According to DFT-r2SCAN, Co2Ni5 (space group C2/c) has a magnetic moment of 7.43 μB per formula unit. According to OFR2, FeI4 (space group I-42m) (remark: another spin order may be lower) has a magnetic moment per formula unit of 4.00 μB. According to DFT-r2SCAN, Ag2GeTe4Tl2 (space group Fmm2) has a total magnetic moment of 0.00 μB/formula unit. According to BEEF-vdW, Au3Mn (space group I4/mmm) (remark: other calculations of this phase find no net moment) has a net magnetic moment of 4.24 μB per formula unit. According to DFT-PBEsol, FeLi2MnO4 (space group P2) has a net magnetisation of 0.00 μB per formula unit. At the DFT-HSE06 level, Ge2Ni2PtRu (space group P4mm) (remark: another spin order may be lower) shows a M_tot per f.u. of 1.74 μ_B. According to r²SCAN+rVV10, AgF3 (space group P2_12_12_1) has a magnetic moment of 0.00 μB per formula unit. According to r²SCAN+U, F6MgMnZn (space group P-31c) has a magnetic moment of 0.00 μB per formula unit. At the AM05 level, EuZn2P2 (space group P-3m1) shows a magnetic moment of 6.99 μB/formula unit. According to HLE17, PtPu (space group Cmcm) (remark: other calculations of this phase find no net moment) has a magnetic moment of 5.94 μB per formula unit. At the HSE06+D3 level, CdCl2 (space group R-3m) shows a net magnetic moment of 0.00 μB per formula unit. At the DFT-r2SCAN level, antiperovskite Co3NPd shows a net magnetisation of 5.67 μB per formula unit. At the DFT (LDA) level, CoFe (space group Cmmm) shows a magnetic moment of 4.12 μB per formula unit. At the r²SCAN+U+rVV10 level, Cl6Fe2Ni (space group P-3m1) (remark: the magnetic order is undecided) shows a total magnetic moment per formula unit of 0.00 μB. At the DFT-PBEsol level, BiNi5Te3 (space group Fm-3m) shows a total magnetic moment per formula unit of 0.00 μB. According to r²SCAN+U, AlF2O6V3 (space group Cm) (remark: the magnetic order is undecided) has a M_tot per f.u. of 4.00 μ_B.